[PBEsol] tetragonal Ag2RhCu (P4mm): elastic constant C12 = 116.0 GPa, elastic constant C13 = 143.4 GPa, elastic constant C33 = 177.1 GPa, elastic constant C44 = 75.61 GPa, largest spin moment on one atom = 0.276 μB, Drude plasma energy (mean over directions) = 5.251 eV
[r2SCAN with HSE06 band edges] monoclinic Sr3W2O9 (C2/c), C dopant on an O site (C_O), 8f site, fractional coordinates 0.24, 0.43, 0.26: zero phonon line (hole capture at charge +1) = 2.73 eV, relaxation energy (hole capture at charge +1) = 1.27 eV, mean phonon energy (hole capture at charge +1) = 68 meV, lower bound on the Huang Rhys factor (hole capture at charge +1) = 18.7, classical barrier to nonradiative capture (hole capture at charge +1) = 0.42 eV, emission peak if radiative (hole capture at charge +1) = 1.45 eV
[r2SCAN+rVV10] (0001) hexagonal Ba5Bi3 surface (P63/mcm), outermost layer a half-occupied layer of Ba, subsurface Ba3Bi3: work function = 1.69 eV
[r2SCAN+U] CaYV2O6 (P21): Neel temperature = 128 K, mean field temperature = 225 K, Curie Weiss temperature = 64 K, magnon bandwidth = 156 meV, fastest magnon speed = 14 km/s, slowest magnon speed = 9.1 km/s
[r2SCAN] trigonal Pb5SnS5Te (P3m1) (remark: without LO-TO splitting): top optical phonon = 243 cm⁻¹
[HSE06] tetragonal ScPTe (P4/nmm): calculated band gap = 0.00 eV
[r2SCAN] wurtzite InN (P63mc): net moment = 0.00 μB per atom
[r2SCAN+rVV10] tetragonal ordered Cs0.8K0.2I (I4/mmm): calculated least direct gap = 4.37 eV, calculated band gap with spin-orbit coupling = 4.07 eV
[r2SCAN] tetragonal Pd6AuZn (P4/mmm): field gradient Vzz (Zn) = -0.39 ×10²¹ V/m², field gradient's asymmetry (Zn) = 0.00, quadrupole coupling size (Zn) = 1.15 MHz, highest NQR line (Zn) = 0.344 MHz
[r2SCAN] tetragonal Ag4Sc (I4/m): resistivity from phonons at 300 K (in the basal plane) = 9.999 μΩ cm, resistivity from phonons at 300 K (along c) = 9.551 μΩ cm, electron-phonon coupling constant λ = 0.167, electrons' mean free path at 300 K = 17.49 nm
[r2SCAN+rVV10] trigonal PdHf2Te4 (P3m1): density = 8.13 g/cm³, cohesive energy = 4.73 eV/atom, states at Fermi level = 0.259 per eV per atom
[r2SCAN] orthorhombic Sc4CO (Imma): unscreened plasma energy of free electrons = 2.88 eV, least unscreened plasma energy over polarisations = 2.74 eV, lowest plasmon = 13.14 eV, sunlight absorbed by an opaque piece = 54 %, daylight through a 10 nm film = 43 %, width of hyperbolic range = 0.00 eV
[r2SCAN] Ca3Rh2P2 (Pbcm): mean Bader basin volume (Ca) = 13.9 Å³, mean Bader basin volume (Rh) = 23.3 Å³, mean Bader basin volume (P) = 25.2 Å³
[r2SCAN] (011) orthorhombic Y3VO7 surface (C2221), outermost layer O, subsurface O, O and 3 O, from the bulk band edges: surface electron affinity = 4.57 eV
[r2SCAN+rVV10] orthorhombic Y4IrTe3 (Cmmm): energy above hull = 56 meV/atom, cohesive energy = 5.46 eV/atom, density = 6.84 g/cm³, formation energy with spin-orbit coupling = -1.398 eV/atom
[r2SCAN+rVV10] monoclinic BaPd2SnBi (P21/m) (remark: metallic, and in good metals electrons carry most of the heat): bulk over shear modulus = 4.54, longitudinal sound speed = 3.31 km/s, transverse sound speed = 1.37 km/s, mean sound speed = 1.54 km/s, Debye temperature = 157 K, minimum lattice thermal conductivity = 0.39 W/(m K)
[r2SCAN+rVV10] orthorhombic Ba2ScAlS5 (Cmc21): electron mass (along a) = 0.36 m_e, electron mass (along c) = 0.65 m_e, electron mass (along b) = 1.7 m_e
[HSE06] Y2Si2O7 (P21/m), Si vacancy, site 2e at 0.15 0.25 0.57: transition level above valence band (+1/0) = 2.34 eV, transition level below conduction band (+1/0) = 4.73 eV, transition level above valence band (0/-2) = 3.15 eV, transition level below conduction band (0/-2) = 3.92 eV, transition level above valence band (-2/-4) = 3.92 eV, transition level below conduction band (-2/-4) = 3.15 eV
[PBEsol] trigonal Fe2Zn2Ge (P-3m1): net moment = 0.71 μB per atom
[LDA] trigonal ZrNbC2 (P-3m1): volume = 11.8 Å³ per atom
[r2SCAN] hexagonal Y3Mg3CuAuAl (P-6): nearest neighbours (Mg–Cu) = 2.72 Å, nearest neighbours (Mg–Al) = 2.96 Å, nearest neighbours (Mg–Au) = 3.00 Å, nearest neighbours (Y–Au) = 3.00 Å
[r2SCAN shifted to the HSE06 gap+SOC] trigonal NaLuTe2 (P-3m1): refractive index at long wavelengths = 2.61, electronic permittivity = 6.81, refractive index at 589 nm = 2.93, birefringence at long wavelengths = 0.168, birefringence at 589 nm = 0.315, onset of direct absorption at 1 per μm = 2.66 eV
[HSE06] monoclinic RaSr2OsO6(O2) (P2/m): calculated band gap = 1.18 eV
[r2SCAN+rVV10] monoclinic Lu2ZrS5 (C2/m): density = 5.20 g/cm³, energy above competing phases = 29 meV/atom, cohesive energy = 5.92 eV/atom
[HSE06] tetragonal ordered In0.2Ga0.8Sb (I-4): lattice constant a = 9.831 Å, lattice constant c = 6.223 Å, density = 5.536 g/cm³, mean distance to the nearest neighbour = 2.677 Å, shortest distance between two atoms = 2.660 Å
[r2SCAN+U] monoclinic Rb2KCeCl6 (P21/c): other spins edge below the valence band top = 2.32 eV, other spins edge above the conduction band bottom = 0.83 eV
[r2SCAN] tetragonal Ba2CaZn (P4/mmm): resistivity times mean free path along worst axis = 24.6 ×10⁻¹⁶ Ω m², spin polarisation of current = -5 %
[PBEsol] rhombohedral CaAlGaB2O7 (R3c): energy of formation = -2.67 eV per atom
[PBEsol] rhombohedral ordered Al0.25Ga0.75Sb0.5As0.5 (R3m): bulk modulus = 59 GPa
[r2SCAN+U+rVV10] tetragonal Cs2RbMnCl6 (I4/mmm): distance to the next valence band of its spin = 0.72 eV, distance to the valence top of the other spin = 0.73 eV
[r2SCAN shifted to the HSE06 gap+SOC] orthorhombic Ra3SrPo4 (Cmmm): calculated onset above band gap = 0.28 eV, onset of direct absorption at 10 per μm = 2.16 eV, direct absorption at 589 nm = 8.4 per μm, efficiency of an ideal solar cell 0.5 μm thick by direct absorption = 25.9 %
[r2SCAN] monoclinic Rb2HfO2(OH)2 (C2/m): electrons per atom (filled shells, Rb 4p) = 6.0, band centre from the valence band top (filled shells, Rb 4p) = -9.72 eV, electrons per atom (filled shells, Hf 5d) = 1.8, band centre from the valence band top (filled shells, Hf 5d) = -2.51 eV, electrons per atom (filled shells, O 2p) = 5.1, band centre from the valence band top (filled shells, O 2p) = -1.94 eV